First-principles data

amorphous La50Hf20Y16Ta14 oxide by r²SCAN+rVV10 (remark: a learned potential made the glass) -> mass density ρ_m 7.00 g/cm³
Sc2Zr2N3 (C2/m) by DFT-r2SCAN -> C11 324 GPa, C12 80.7 GPa, C13 117 GPa, C22 341 GPa, C23 93.8 GPa, C33 375 GPa
tetragonal Cs8PI5 (I-4) by r²SCAN+rVV10 -> formation enthalpy -1.38 eV per atom
tetragonal MnPa4O10 (I4/m) by DFT-r2SCAN -> B_0 196 GPa
tetragonal In8As (I4/mmm) by DFT-r2SCAN -> average Bader charge of In 0.10 e, average Bader charge of As -0.77 e
spinel ZnMn2O4, neutral O-site vacancy, O-rich growth conditions by r²SCAN+U -> net magnetic moment change Δμ 0.0 μ_B
tetragonal Y2CuAg (P4/mmm) by DFT-r2SCAN -> V_zz at the Ag nucleus -1.43 ×10²¹ V/m², Ag quadrupolar asymmetry parameter η_Q 0.00
monoclinic SrAl2O4, 600 K by DFT-r2SCAN -> lattice thermal conductivity κ_L in the a direction 1.9 W/mK, lattice thermal conductivity along the b axis 1.7 W/mK, c-axis phonon thermal conductivity k_ph 2.0 W/mK
Na3Pu3TeS8 (R-3m) by DFT-r2SCAN -> formation enthalpy -1.54 eV per atom
cubic Y6Mg23Si (Fm-3m) by DFT-r2SCAN -> wavelength of the reflectance dip 700 nm, dip reflectance 61 %
tetragonal ScNb5Cu3 (P4/nmm), spin-orbit: if heavy by r²SCAN with the coupling to phonons -> Sommerfeld coefficient γ (r2SCAN, SOC-corrected where applicable) 32.88 mJ/(mol K²)
hexagonal Cu6GeNbS8 (P6_3mc) by DFT-r2SCAN -> ρλ along the worst axis 56.5 ×10⁻¹⁶ Ω m²
Hf2TlC MAX phase by HSE06 + SOC -> thermopower S (undoped, T = 300 K) 1 μV K⁻¹
monoclinic C8H10K2N2Zn (C2/c) by r²SCAN+rVV10 -> energy separation between the two highest valence bands 0.16 eV
monoclinic BaSrO8 (P2/m), superlattice with a 1 + 1 repeat by DFT-PBEsol -> mean interatomic distance between strontium and its 10 nearest neighbouring atoms 2.594 Å, mean interatomic distance between barium and its 10 nearest neighbouring atoms 2.718 Å
rhombohedral BaPbIn2Br6 (R3) by r²SCAN+rVV10 -> volume per atom 34.9 Å³/atom
Ba3Sc2O5Cl2 (I4/mmm) by DFT-r2SCAN -> net magnetization 0.00 Bohr magnetons per atom
Li2MgGeBr6 (R3) by r²SCAN+rVV10 -> mean Li Bader volume 3.9 Å^3, mean Mg Bader volume 6.0 Å^3, mean Ge Bader volume 17.6 Å^3, mean Br Bader volume 36.0 Å^3
tetragonal V4MnGa (P4/mmm) by DFT-r2SCAN -> lightness in the CIE L*a*b* color space 79, CIELAB a* 0.00, CIE b* 0.00, C*_ab 0.00
P63mc BeO(10-10) on Pnma SnS(100) by r²SCAN+rVV10 -> separation work 0.395 J/m^2, closest atomic contact across the interface 2.71 Å, dipole-induced potential shift at the interface -0.288 eV
SrV2O4 (Cmcm), on the lattice of CaV2O4 by DFT-PBEsol -> B_0 262 GPa
cubic YCu (Pm-3m) by RPBE -> unit-cell parameter a 3.522 Å [experimental value: a = 3.476 Å (CsCl type, 298 K)]
PtPdNiGa (Pmmm) by DFT-PBEsol -> net magnetization 0.14 Bohr magnetons per atom
orthorhombic Ba4Ga3Sn (Pmm2) by DFT-r2SCAN -> electronic DOS at the Fermi energy 0.61 per eV per atom
Fe2O(PO4) (Pnma) by r²SCAN+U -> nearest-neighbour P–O distance 1.52 Å, nearest-neighbour Fe–O distance 1.88 Å
double perovskite Sr2ScSbO6 (P2_1/c), conduction electrons by HSE06 + SOC -> maximum S²σ/τ at 300 K 9.2 ×10¹⁰ W/(m K² s), maximum S²σ/τ at 600 K 29 ×10¹⁰ W/(m K² s), maximum S²σ/τ at 900 K 51 ×10¹⁰ W/(m K² s)
rhombohedral Ra3Y4O9 (R32) by r²SCAN shifted to the HSE06 gap -> direct-transition absorption onset at α = 1 × 10⁴ cm⁻¹ 4.58 eV, computed E_onset − E_g 0.20 eV, direct-transition absorption onset at α = 10 × 10⁴ cm⁻¹ 5.10 eV, α_dir(589 nm) 0.00 per μm, photovoltaic efficiency limit of a 0.5 μm film from direct optical transitions 0.0 %
monoclinic BaCu(SeO3)2 (C2/c) by DFT-r2SCAN -> bulk modulus divided by modulus of rigidity 2.51, longitudinal sound velocity 3.82 km s⁻¹, shear wave velocity 1.95 km s⁻¹, average sound velocity 2.18 km s⁻¹, Debye temperature T_D 254 K, minimal lattice thermal conductivity (k_min) 0.66 W/mK
trigonal SrCaAu2Al2 (P-3m1) by DFT-r2SCAN -> reflectance at a wavelength of 450 nm 60 %, reflectance at a wavelength of 550 nm 66 %, reflectance at a wavelength of 633 nm 71 %, reflectance at a wavelength of 650 nm 71 %
DyAgSb2 (P4/nmm) by DFT-r2SCAN -> shear elastic modulus 33.0 GPa, E 85.8 GPa, negative ratio of transverse to axial strain 0.30, crystallographic density D_x 8.74 g/cm³, incompressibility K 69.5 GPa, A_U 0.46
rhombohedral MgAl2Se4 (R-3m), conduction electrons by r²SCAN + SOC -> absolute Seebeck coefficient S(T = 900 K) at doping level N = 1e+18 cm⁻³ -572 μV K⁻¹, absolute Seebeck coefficient S(T = 900 K) at doping level N = 1e+19 cm⁻³ -385 μV K⁻¹, absolute Seebeck coefficient S(T = 900 K) at doping level N = 1e+20 cm⁻³ -248 μV K⁻¹, absolute Seebeck coefficient S(T = 900 K) at doping level N = 1e+21 cm⁻³ -132 μV K⁻¹
tetragonal U3Si2 (P4/mbm) by DFT-r2SCAN -> electronic DOS at the Fermi energy 1.19 per eV per atom